With DFT-PBE, we obtain for pseudobrookite-type magnesium dititanate a unit cell volume of 372.7 Å³ and a number of formula units Z of 4. Calculations on PtAg3 (Pm-3m) with WC yield a volume of the conventional unit cell (4 atoms) of 64.98 Å³.